Calculated properties

## Al$_{6}$Cu$_{6}$Mg in Immm
r2SCAN results
volume of the unit cell: 361.1 Å³
number of formula units Z: 2

## GaNi$_{2}$La$_{2}$As in P-6m2
SevenNet-l3i5 (machine-learned potential) results
volume of the unit cell: 126.9 Å³
number of atoms in the cell: 6

## Zn2P2O7 in P21/c
r2SCAN results
volume of the unit cell (Z = 4): 481.6 Å³
volume per atom: 10.95 Å³

## Cs$_{2}$CuCmCl$_{6}$ in Fm-3m
r2SCAN+rVV10 results
volume of the unit cell: 1132 Å³
number of atoms in the cell: 40

## tetragonal barium titanium oxide
PBEsol results
volume of the unit cell: 63.38 Å³
number of formula units Z: 1

## AgGaSe2O8 in C2/m
r2SCAN results
volume of the unit cell (Z = 2): 319.3 Å³
volume per atom: 13.31 Å³

## InTi$_{3}$N$_{4}$ in Pm-3m
GFN1-xTB (tight binding) results
volume of the unit cell (8 atoms): 68.20 Å³

## MnV$_{2}$ in I4/mmm
MS-B86bl results
volume of the unit cell (6 atoms): 73.11 Å³
volume per atom: 12.19 Å³

## HoSb2O4Cl in P4/mmm
BLYP+U results
volume of the unit cell (Z = 1): 136.5 Å³

## TlSrCsI$_{6}$ in P312
rSCAN results
volume of the unit cell: 493.8 Å³
number of formula units Z: 1
volume per atom: 54.87 Å³

## ordered CGe$_{0.5}$Si$_{0.5}$ in R3m
GFN1-xTB (tight binding) results
volume of the unit cell (hexagonal axes, 24 atoms): 303.0 Å³

## NbBaCsS$_{4}$ in P2$_{1}$/m
r2SCAN+rVV10 results
volume of the unit cell (14 atoms): 449.8 Å³

## Ti$_{2}$SrSnO$_{6}$ in Amm2
PBE results
volume of the unit cell (Z = 2): 256.2 Å³
volume per atom: 12.81 Å³

## GaAuLi$_{2}$ in F-43m
r2SCAN results
volume of the unit cell (16 atoms): 235.0 Å³
volume per atom: 14.69 Å³

## AgPtPdS$_{3}$ in C2/m
TPSSh results
volume of the unit cell (Z = 4): 446.8 Å³

## purple plague (AuAl$_{2}$) in Fm-3m
PBEsol results
volume of the unit cell: 217.2 Å³
number of formula units Z: 4

## Ga$_{2}$HfFeMn in I-4m2
PET-OMat-S (machine-learned potential) results
volume of the unit cell (Z = 2): 154.2 Å³

## Sc4TiPt5 in P4/mmm
r2SCAN results
volume of the unit cell (10 atoms): 173.6 Å³

## Sr2BiNbO6 in Pmm2
SevenNet-0 (machine-learned potential) results
volume of the unit cell: 176.0 Å³
number of atoms in the cell: 10

## AgPtY$_{2}$ in Amm2
r2SCAN+SOC results
volume of the unit cell (8 atoms): 185.3 Å³

## h-boron nitride in P6$_{3}$/mmc
rev-vdW-DF2 results
volume of the unit cell: 35.98 Å³
number of atoms in the cell: 4

## CaTaSbO6 in F-43m
PBE results
volume of the unit cell (Z = 4): 497.5 Å³
volume per atom: 13.82 Å³

## FeNi5 in P4/mmm
r2SCAN-L results
volume of the unit cell: 65.03 Å³
number of atoms in the cell: 6

## RuWTa$_{2}$ in Fm-3m
mBEEF results
volume of the unit cell: 252.1 Å³
number of atoms in the cell: 16

## Mg4ZnGa in P4/mmm
PET-OMat-S (machine-learned potential) results
volume of the unit cell: 121.5 Å³
number of atoms in the cell: 6
volume per atom: 20.25 Å³

## ordered NbGe$_{0.5}$Sn$_{0.5}$ in P-6m2
PBEsol results
volume of the unit cell (8 atoms): 203.4 Å³
volume per atom: 25.42 Å³

## WAl4 in Cm
HSE06 results
volume of the unit cell (Z = 6): 477.0 Å³

## PtHfGe in Pnma
r2SCAN results
volume of the unit cell (Z = 4): 201.5 Å³

## Nb$_{2}$Se$_{5}$ in C2/m
r2SCAN results
volume of the unit cell: 482.2 Å³
number of formula units Z: 2

## Ca$_{2}$Ba$_{2}$P$_{2}$O in I4/mmm
WC results
volume of the unit cell (14 atoms): 350.8 Å³
volume per atom: 25.06 Å³

## NbCu$_{2}$KSe$_{4}$ in Ama2
r2SCAN results
volume of the unit cell (32 atoms): 838.1 Å³

## InPd$_{3}$ in Pm-3m
LDA results
volume of the unit cell: 60.97 Å³
number of atoms in the cell: 4
volume per atom: 15.24 Å³